Calculated properties

Ag₂CrSe₂F (Pmmn, No. 59) by r2SCAN meta-GGA → minimum Ag–F interatomic distance 2.42 Å, minimum Cr–Se interatomic distance 2.52 Å